DFT results

When Nb4Ru (C2/m) is calculated with r2SCAN meta-GGA, the energy above hull is 59 meV/atom, the cohesive energy is 6.55 eV/atom, the states at Fermi level is 0.71 per eV per atom, the unenhanced Sommerfeld coefficient is 8.40 mJ/(mol K²) and the density is 9.23 g/cm³. Experiment gives Nb0.8Ru0.2 (alloy, Im-3m) a Sommerfeld coefficient of 1.9 mJ/(mol K²). We ran r2SCAN+rVV10 on Cs3NpSn2Te6 (C2/m) and found that its energy above hull is 63 meV/atom, its cohesive energy is 3.34 eV/atom, its states at Fermi level is 0.41 per eV per atom, its unenhanced Sommerfeld coefficient is 11.6 mJ/(mol K²), its density is 5.71 g/cm³ and its formation energy with spin-orbit coupling is -0.904 eV/atom. When Ca2Mg3 (P4/mmm) is calculated with r2SCAN meta-GGA, the energy above hull is 65 meV/atom, the cohesive energy is 1.91 eV/atom, the states at Fermi level is 0.68 per eV per atom, the unenhanced Sommerfeld coefficient is 8.05 mJ/(mol K²) and the density is 1.72 g/cm³. We ran r2SCAN meta-GGA on ZrIr (Cmcm) and found that its energy above hull is 0.0 meV/atom, its cohesive energy is 7.38 eV/atom, its states at Fermi level is 0.33 per eV per atom, its unenhanced Sommerfeld coefficient is 1.56 mJ/(mol K²), its density is 12.86 g/cm³ and its formation energy with spin-orbit coupling is -0.957 eV/atom. We ran r2SCAN meta-GGA on Yb2S3 (R-3c) and found that its energy above hull is 96 meV/atom, its cohesive energy is 4.57 eV/atom, its states at Fermi level is 0.38 per eV per atom, its unenhanced Sommerfeld coefficient is 4.45 mJ/(mol K²), its density is 6.03 g/cm³ and its formation energy with spin-orbit coupling is -2.032 eV/atom. Experimentally, it has a density of 6.07 g/cm³ (hexagonal). We ran r2SCAN meta-GGA on Sc2MgPt9 (P4/mmm) and found that its energy above hull is 2 meV/atom, its cohesive energy is 6.03 eV/atom, its states at Fermi level is 0.78 per eV per atom, its unenhanced Sommerfeld coefficient is 22.2 mJ/(mol K²), its density is 16.65 g/cm³ and its formation energy with spin-orbit coupling is -0.924 eV/atom. We ran r2SCAN meta-GGA on Y2Fe2CP2 (C2/m) and found that its energy above hull is 176 meV/atom, its cohesive energy is 5.46 eV/atom, its states at Fermi level is 0.49 per eV per atom, its unenhanced Sommerfeld coefficient is 8.12 mJ/(mol K²) and its density is 5.62 g/cm³. When Ba2Pd6GaSn (C2/m) is calculated with r2SCAN meta-GGA, the energy above hull is 45 meV/atom, the cohesive energy is 4.12 eV/atom, the states at Fermi level is 0.35 per eV per atom, the unenhanced Sommerfeld coefficient is 8.2 mJ/(mol K²), the density is 7.97 g/cm³ and the formation energy with spin-orbit coupling is -0.641 eV/atom. We ran r2SCAN meta-GGA on Ba2MgAlSi2 (Ibam) and found that its energy above hull is 63 meV/atom, its cohesive energy is 3.53 eV/atom, its states at Fermi level is 0.60 per eV per atom, its unenhanced Sommerfeld coefficient is 8.46 mJ/(mol K²) and its density is 3.91 g/cm³. When RbHgTe (Imm2) is calculated with r2SCAN+rVV10, the energy above hull is 43 meV/atom, the cohesive energy is 2.07 eV/atom, the states at Fermi level is 0.02 per eV per atom, the unenhanced Sommerfeld coefficient is 0.15 mJ/(mol K²), the density is 6.58 g/cm³ and the formation energy with spin-orbit coupling is -0.717 eV/atom. We ran r2SCAN meta-GGA on Co17Ni12 (I-43m) and found that its energy above hull is 100 meV/atom, its cohesive energy is 4.62 eV/atom, its states at Fermi level is 0.87 per eV per atom, its unenhanced Sommerfeld coefficient is 59.7 mJ/(mol K²) and its density is 9.01 g/cm³. We ran r2SCAN meta-GGA on Pd2RhSe4 (P-1) and found that its energy above hull is 81 meV/atom, its cohesive energy is 3.76 eV/atom, its states at Fermi level is 0.50 per eV per atom, its unenhanced Sommerfeld coefficient is 8.19 mJ/(mol K²) and its density is 7.70 g/cm³. When Y11Zn4Al9 (Cmmm) is calculated with r2SCAN meta-GGA, the energy above hull is 50 meV/atom, the cohesive energy is 3.90 eV/atom, the states at Fermi level is 0.50 per eV per atom, the unenhanced Sommerfeld coefficient is 28.3 mJ/(mol K²) and the density is 4.55 g/cm³. When Ba10Y5Cu15O34 (P-1) is calculated with r2SCAN meta-GGA, the energy above hull is 10 meV/atom, the cohesive energy is 5.13 eV/atom, the states at Fermi level is 0.13 per eV per atom, the unenhanced Sommerfeld coefficient is 20.5 mJ/(mol K²) and the density is 6.34 g/cm³. We ran r2SCAN meta-GGA on Sc2Ru5GeSi2 (P4/mbm) and found that its energy above hull is 13 meV/atom, its cohesive energy is 6.00 eV/atom, its states at Fermi level is 0.43 per eV per atom, its unenhanced Sommerfeld coefficient is 10.0 mJ/(mol K²) and its density is 8.15 g/cm³. We ran r2SCAN meta-GGA on Ca3Zn11 (Immm) and found that its energy above hull is 9 meV/atom, its cohesive energy is 1.87 eV/atom, its states at Fermi level is 0.35 per eV per atom, its unenhanced Sommerfeld coefficient is 11.5 mJ/(mol K²) and its density is 5.52 g/cm³.